Calculated properties

triclinic Tl₂MnPuCl₈ (No. 2)
functional: r2SCAN+U
volume: 31 Å³ per atom

orthorhombic Nb₂O(PO₄)₂ (No. 64)
functional: r2SCAN
hole mass (along b): 2.5 m_e
hole mass (along a): 13 m_e
hole mass (along c): 34 m_e

orthorhombic Y₆Pd₅Sn (No. 65)
functional: r2SCAN
states at the Fermi level: 0.62 per eV per atom

hexagonal CaAgAs (No. 189)
functional: r2SCAN
elastic constant (C11): 117 GPa
elastic constant (C12): 38.0 GPa
elastic constant (C13): 42.1 GPa
elastic constant (C33): 122 GPa
elastic constant (C44): 43.0 GPa

monoclinic K₂PuSnBr₈ (No. 10)
functional: r2SCAN+rVV10 shifted to the HSE06 gap
electronic permittivity: 19.5
refractive index at 589 nm: 2.02
birefringence at long wavelengths: 4.878
birefringence at 589 nm: 0.112
onset of direct absorption at 1 per μm: 0.16 eV
theoretical onset above band gap: 0.04 eV

monoclinic Ca₂Rh₂Sb (No. 15)
functional: r2SCAN
states at the Fermi level: 0.25 per eV per atom

orthorhombic V₂P₅ (No. 62)
functional: r2SCAN
states at the Fermi level per eV per atom of its element (V 3d): 0.95
states at the Fermi level per eV per atom of its element (P 3p): 0.12

monoclinic gallium telluride (201̄) covered by body-centered cubic tungsten(110)
functional: r2SCAN+rVV10
shortest distance across: 2.63 Å
interface dipole: 0.52 eV

KErTe4 (P4/nbm)
functional: r2SCAN+rVV10
volume: 33 Å³ per atom

rhombohedral ordered SnS₀.₃₇₅Se₀.₅Te₀.₁₂₅ (No. 160)
functional: PBEsol
lowest optical phonon at the zone centre (negative if imaginary): 24.56 cm⁻¹

rhombohedral K₄Ac₃US₈ (No. 166)
functional: r2SCAN+rVV10
field gradient Vzz (Ac): 15.1 ×10²¹ V/m²
field gradient's asymmetry (Ac): 0.30

La2(SeO3)3 (P-1)
functional: r2SCAN + SOC
valence spin splitting: 0.00 meV
valence spin splitting coefficient α: 0.00 eV Å
conduction spin splitting: 0.00 meV
conduction spin splitting coefficient α: 0.00 eV Å

monoclinic BaCdSb (No. 12)
functional: r2SCAN+rVV10
electron density of states mass: 0.47 m_e
effective density of conduction states at 300 K: 8.1e+18 per cm³
distance to the next conduction band: 0.71 eV
hole mass: 0.68 m_e
hole density of states mass: 1.4 m_e
effective density of valence states at 300 K: 4e+19 per cm³

tetragonal Ni₂CuGa (No. 123)
functional: HSEsol
lowest optical phonon at the zone centre (negative if imaginary): 154.4 cm⁻¹

Nb4InC2Sb (P-6m2)
functional: r2SCAN
theoretical band gap: 0.0 eV

anatase TiO2 (I41/amd), F on O's site next to Mg on Ti's site
functional: HSE06
metastable transition level above valence band (0/-1): 0.87 eV
metastable transition level below conduction band (0/-1): 2.78 eV

monoclinic Ti₆MnAl₃ (No. 11)
functional: r2SCAN
largest spin moment within a sphere: 3.56 μB

rhombohedral SrSiF (No. 166)
functional: r2SCAN + SOC
valence spin splitting: 0.00 meV
valence spin splitting coefficient α: 0.00 eV Å
conduction spin splitting: 0.00 meV
conduction spin splitting coefficient α: 0.00 eV Å

rhombohedral Mg₃MoO₆ (No. 146), holes
functional: r2SCAN + SOC
Seebeck coefficient at 900 K (doping 1e+18 per cm³): 871 μV/K
Seebeck coefficient at 900 K (doping 1e+19 per cm³): 673 μV/K
Seebeck coefficient at 900 K (doping 1e+20 per cm³): 475 μV/K
Seebeck coefficient at 900 K (doping 1e+21 per cm³): 278 μV/K

rhombohedral Ag₄ZnAl₂ (No. 166)
functional: r2SCAN
elastic constant (C11): 148 GPa
elastic constant (C12): 81.4 GPa
elastic constant (C13): 60.8 GPa
elastic constant (C33): 137 GPa
elastic constant (C44): 16.4 GPa
elastic constant (C14): -16.6 GPa

tetragonal ScTiPd₄Al₂ (No. 123)
functional: r2SCAN
width of hyperbolic range: 0.00 eV
mean interband ε2 from 800 to 2500 nm: 31

ErSi (Cmcm)
functional: r2SCAN
resistivity rise at 300 K: 0.38 % per K
resistivity at 77 K: 3.0 μΩ cm
resistivity of 8nm wire along best of three axes at 300 K: 16 μΩ cm
current weighted mean free path at 300 K: 8.5 nm
Drude lifetime at 300 K: 14 fs
electronic thermal conductivity by Wiedemann Franz at 300 K: 33 W/(m K)

monoclinic YHf₃N₄ (No. 12)
functional: r2SCAN
density: 11.58 g/cm³
energy above competing phases: 34 meV/atom
cohesive energy: 7.21 eV/atom
states at Fermi level: 0.27 per eV per atom

tetragonal VCo₉Al₂ (No. 123)
functional: r2SCAN
interband ε2 (3 eV): 17
interband ε2 (5 eV): 6.7

LaYSe2 (R3m)
functional: r2SCAN+rVV10
field gradient Vzz (La): -2.65 ×10²¹ V/m²
field gradient's asymmetry (La): 0.00
quadrupole coupling size (La): 13.2 MHz
highest NQR line (La): 2.83 MHz
field gradient Vzz (Y): -1.09 ×10²¹ V/m²
field gradient's asymmetry (Y): 0.00

rhombohedral ordered Sr₀.₅Ca₀.₅Au₂Sn (No. 166)
functional: r2SCAN
shear modulus: 13.0 GPa
Young's modulus: 35.9 GPa
Poisson ratio: 0.38
density: 10.4 g/cm³
hydrostatic bulk modulus: 36.8 GPa
universal anisotropy index: 6.4

Y2SeH4 (R-3m), on the lattice of Y2SH4
functional: HSEsol
theoretical band gap: 1.8 eV

tetragonal BaAu₂O₄ (No. 88)
functional: r2SCAN + SOC
remark: The holes are so heavy that they may hop rather than move in bands, which the calculation assumes
undoped conductivity over relaxation time (900 K): 0.00019 ×10¹⁸ per Ω m s

trigonal ordered Mg₀.₅Cd₀.₅S (No. 156)
functional: HSE06
theoretical least direct gap: 2.32 eV

monoclinic Ga₄Al₃P₃As₄ (No. 8)
functional: r2SCAN
lattice constant a: 28.20 Å
lattice constant b: 3.950 Å
lattice constant c: 5.574 Å

hexagonal ordered Ga₀.₅Al₀.₅Se (No. 187)
functional: r2SCAN+rVV10
theoretical least direct gap: 1.83 eV

tetragonal Pd₇CuAs₂ (No. 139)
functional: r2SCAN
resistivity times mean free path along worst axis: 17.2 ×10⁻¹⁶ Ω m²